[r2SCAN] BeSiO3 [C2/c]: net moment = 0.00 μB per atom
[r2SCAN+rVV10] BiPbTlF₆ [P3m1]: net moment = 0.00 μB per atom
[r2SCAN] WCu₅PS₈ [P4̄m2]: net moment = 0.00 μB per atom
[r2SCAN] KBF4 [F-43m]: net moment = 0.00 μB per atom
[rev-vdW-DF2] Cd2TeSe [P3m1]: net moment = 0.00 μB per atom
[r2SCAN+D4] NbO₂F (niobium dioxide fluoride) [Amm2]: net moment = 0.00 μB per atom
[PBE] NiCl₃ (nickel(III) chloride) [R3̄c]: net moment = 0.25 μB per atom
[PBE] Ti3Co3BeSi2 [P-62m]: net moment = 0.15 μB per atom
[PBE] V₂TiCN₂ [P6̄m2]: net moment = 0.22 μB per atom
[r2SCAN0] LiSrF3 [R-3c]: net moment = 0.00 μB per atom
[r2SCAN] Be₁₃Th [Fm3̄c]: net moment = 0.00 μB per atom
[r2SCAN+U+rVV10] CoI6 [I41/a]: net moment = 0.00 μB per atom
[r2SCAN] Cs5Hg6Sn5F29 [P2/m]: net moment = 0.00 μB per atom
[r2SCAN] Li2Pd2In [P41212]: net moment = 0.00 μB per atom
[r2SCAN] Sn₂AlRu₃ [P3̄m1]: net moment = 0.00 μB per atom
[r2SCAN] SnIn₃Rb [I4mm]: net moment = 0.00 μB per atom